Computed values

| compound | symmetry | method | conventional cell volume (Z = 1) [Å³] | volume per atom [Å³] |
|---|---|---|---|---|
| Hf6Sb2As | #189 | DFT (PBEsol) | 183.4 | 20.38 |